Calculated properties

* Li5AlO4 [#10]: DFT-PBEsol cell volume (Z = 1) 78.30 Å³
* Si3GeO8 [#47]: hybrid DFT (HSE06) cell volume 97.55 Å³, number of formula units Z 1, volume per atom 8.129 Å³
* Bi8SiF6 [#1]: HSEsol cell volume 367.0 Å³, number of atoms in the cell 15, volume per atom 24.47 Å³
* MgSnAs2 [P3m1]: PBEsol+D3 cell volume 107.3 Å³, number of atoms in the cell 4, volume per atom 26.82 Å³
* CdCl2 [#164]: PBE+D3(BJ) cell volume (3 atoms) 75.04 Å³
* Fe8Al3 [#166]: DFT (r2SCAN) cell volume (hexagonal axes, Z = 6) 803.9 Å³
* RbSnSb [#160]: PET-OMat-S+D3(BJ) (machine-learned potential) cell volume (hexagonal axes, Z = 3) 345.7 Å³
* ordered Sn0.4Si0.6 [#160]: DFT-PBEsol cell volume (hexagonal axes) 764.2 Å³, number of atoms in the cell 30
* Cs2Hg3S4 [#72]: DFT-PBE cell volume (Z = 4) 1131 Å³
* Nb2Ge [#189]: DFT (r2SCAN) cell volume (Z = 3) 154.1 Å³
* Mg7S3SeTe3 [#160]: DFT-PBEsol cell volume (hexagonal axes, 42 atoms) 1149 Å³
* Ti8Nb2Rh [C2/m]: DFT (r2SCAN) cell volume (Z = 2) 370.9 Å³
* K4HBr3 [#123]: SevenNet-0 (machine-learned potential) cell volume (Z = 1) 280.2 Å³
* hcp Pt [P63/mmc]: DFT (r2SCAN) cell volume (2 atoms) 30.90 Å³
* Sc5WRu6 [#65]: DFT (r2SCAN) cell volume 383.5 Å³, number of formula units Z 2
* ZrPt2Cu [#139]: EAM (force field) (remark: doubtful: it relaxed to a cell whose proportions differ from the given one's by over 8%) cell volume (8 atoms) 126.4 Å³
* Nb3Ni3SnGeSi2 [Pm]: DFT (r2SCAN) cell volume (10 atoms) 156.2 Å³
* spinel CdIn2Se4 [Fd-3m]: DFT (r2SCAN) cell volume 1497 Å³, number of atoms in the cell 56
* Lu2Sn [#194]: SevenNet-0 (machine-learned potential) cell volume (Z = 2) 157.8 Å³, volume per atom 26.30 Å³
* MnFe3PtNi [Pm]: DFT-PBEsol cell volume 69.88 Å³, number of formula units Z 1
* ordered InP0.25As0.75 [#25]: PET-OMat-S (machine-learned potential) cell volume (8 atoms) 230.6 Å³, volume per atom 28.82 Å³
* BaRuSi [#129]: DFT (r2SCAN) cell volume (Z = 2) 177.8 Å³, volume per atom 29.63 Å³
* Cs16Ag7Bi8GaCl48 [#225]: HSEsol cell volume 9885 Å³, number of formula units Z 4
* Ba2CoN2 [#139]: DFT (r2SCAN) cell volume (10 atoms) 220.1 Å³, volume per atom 22.01 Å³
* CoBrCl [#9]: DFT (r2SCAN) cell volume (12 atoms) 335.5 Å³
* CrAl3O6 [#146]: DFT-PBEsol cell volume (hexagonal axes, 30 atoms) 265.4 Å³
* La2Y5Ac4ScO18 [#14]: DFT (r2SCAN) cell volume (60 atoms) 926.4 Å³, volume per atom 15.44 Å³
* RuPtCuAl [Pmmm]: OFR2 cell volume 52.81 Å³, number of formula units Z 1, volume per atom 13.20 Å³
* C4H4N2O3 [P-1]: CHGNet 0.3.0+D3(BJ) (machine-learned potential) cell volume 225.0 Å³, number of atoms in the cell 26
* Mo6RuAl [Pm-3]: HSE12s cell volume (Z = 1) 119.0 Å³, volume per atom 14.87 Å³
* jacutingaite (HgPt2Se3): DFT (r2SCAN) cell volume (Z = 2) 258.2 Å³, volume per atom 21.52 Å³
* NbRu2Al [Pm-3m]: DFT (r2SCAN) cell volume 233.5 Å³, number of formula units Z 4